With r²SCAN+rVV10, we obtain for RbF2 [C2/m] a conventional cell volume (Z = 4) of 214.6 Å³.